Calculated properties

When tetragonal Mn2ZnAl intermetallic [P4/mmm] is calculated with r2SCAN, the magnetisation with spins free to turn is 0.00 T and the lead of the lowest order, collinear or not, over parallel spins is 50 meV per magnetic atom.